Simulation summary

With r2SCAN+U, we obtain for Ca$_2$MnO$_6$Ta [P$\bar{1}$, triclinic] a mean Bader effective charge Q$_B$ of Ca of 1.61 e, a mean Bader effective charge Q$_B$ of Mn of 1.86 e, a mean Bader effective charge Q$_B$ of Ta of 2.97 e and a mean Bader effective charge Q$_B$ of O of -1.34 e.
Calculations on InLiPd$_2$ [Fm$\bar{3}$m, cubic] with DFT-LDA yield a V/N of 14.7 Å^3/atom.